Computed values

r²SCAN+rVV10 gives C20H30N8O8 (P-1) a Pugh ratio (K/G) of 2.43, a speed of sound (longitudinal) of 3.57 km/s, a shear wave velocity of 1.84 km/s, an average sound velocity of 2.06 km/s, a Debye temperature T_D of 296 K and a minimum lattice thermal conductivity κ_min of 0.94 W/mK.
r2SCAN gives AuScGe (P63mc) (remark: metallic, and in good metals electrons carry most of the heat) a Pugh ratio (K/G) of 2.21, a speed of sound (longitudinal) of 4.39 km/s, a shear wave velocity of 2.33 km/s, an average sound velocity of 2.61 km/s, a Debye temperature T_D of 293 K and a minimum lattice thermal conductivity κ_min of 0.72 W/mK.
r²SCAN+U predicts that VCa2O3 (P-3m1) has a Pugh ratio (K/G) of 1.47, a speed of sound (longitudinal) of 8.04 km/s, a shear wave velocity of 4.80 km/s, an average sound velocity of 5.31 km/s, a Debye temperature T_D of 685 K and a minimum lattice thermal conductivity κ_min of 1.8 W/mK.
r2SCAN gives MoW2Ta3 (Cmmm) (remark: metallic, and in good metals electrons carry most of the heat) a Pugh ratio (K/G) of 3.34, a speed of sound (longitudinal) of 4.59 km/s, a shear wave velocity of 2.12 km/s, an average sound velocity of 2.39 km/s, a Debye temperature T_D of 278 K and a minimum lattice thermal conductivity κ_min of 0.75 W/mK.
r²SCAN+U gives Ni2La2O5 (P42/m) a Pugh ratio (K/G) of 2.33, a speed of sound (longitudinal) of 5.87 km/s, a shear wave velocity of 3.07 km/s, an average sound velocity of 3.43 km/s, a Debye temperature T_D of 433 K and a minimum lattice thermal conductivity κ_min of 1.2 W/mK.
r2SCAN gives Ga3PdMg2 (Pmm2) (remark: metallic, and in good metals electrons carry most of the heat) a Pugh ratio (K/G) of 3.01, a speed of sound (longitudinal) of 4.13 km/s, a shear wave velocity of 1.98 km/s, an average sound velocity of 2.23 km/s, a Debye temperature T_D of 256 K and a minimum lattice thermal conductivity κ_min of 0.67 W/mK.
r2SCAN gives MnAu8In2 (Immm) (remark: metallic, and in good metals electrons carry most of the heat) a Pugh ratio (K/G) of 6.20, a speed of sound (longitudinal) of 3.11 km/s, a shear wave velocity of 1.13 km/s, an average sound velocity of 1.29 km/s, a Debye temperature T_D of 144 K and a minimum lattice thermal conductivity κ_min of 0.42 W/mK.
r2SCAN predicts that CuRhNiBa (R3m) (remark: metallic, and in good metals electrons carry most of the heat) has a Pugh ratio (K/G) of 2.78, a speed of sound (longitudinal) of 4.01 km/s, a shear wave velocity of 1.98 km/s, an average sound velocity of 2.22 km/s, a Debye temperature T_D of 240 K and a minimum lattice thermal conductivity κ_min of 0.58 W/mK.
r2SCAN gives GaInAg2Ba (Imm2) (remark: metallic, and in good metals electrons carry most of the heat) a Pugh ratio (K/G) of 2.73, a speed of sound (longitudinal) of 3.31 km/s, a shear wave velocity of 1.64 km/s, an average sound velocity of 1.84 km/s, a Debye temperature T_D of 187 K and a minimum lattice thermal conductivity κ_min of 0.43 W/mK.
r2SCAN gives CuNbP2O8 (P21/m) a Pugh ratio (K/G) of 1.27, a speed of sound (longitudinal) of 4.60 km/s, a shear wave velocity of 2.85 km/s, an average sound velocity of 3.15 km/s, a Debye temperature T_D of 404 K and a minimum lattice thermal conductivity κ_min of 1.1 W/mK.
r²SCAN+U gives CaLaCoO4 (I4mm) a Pugh ratio (K/G) of 1.77, a speed of sound (longitudinal) of 7.11 km/s, a shear wave velocity of 4.03 km/s, an average sound velocity of 4.48 km/s, a Debye temperature T_D of 581 K and a minimum lattice thermal conductivity κ_min of 1.6 W/mK.
r2SCAN predicts that Ir5La (P6/mmm) (remark: metallic, and in good metals electrons carry most of the heat) has a Pugh ratio (K/G) of 2.80, a speed of sound (longitudinal) of 4.55 km/s, a shear wave velocity of 2.24 km/s, an average sound velocity of 2.51 km/s, a Debye temperature T_D of 286 K and a minimum lattice thermal conductivity κ_min of 0.74 W/mK.